DFT results

formula & symmetry & method & largest linear electro-optic coefficient [pm/V] & max. electro-optic FOM (n³r) [pm/V] & maximum electro-optic figure of merit n³r/ε (ε along the field) [pm/V] \\
\hline
CuAlCl4 & P-42c & r2SCAN & 1.52 & 7.52 & 1.73 \\
orthorhombic HgP₂ (mercury phosphide) & #33 & r2SCAN & 1.44 & 58.2 & 4.09 \\
trigonal ZnTiN₂ (zinc titanium nitride) & #156 & r2SCAN & 30.6 & 994 & 7.64 \\
orthorhombic Ga₅P₃Te₂S & #25 & r2SCAN & 3.18 & 87.6 & 7.14 \\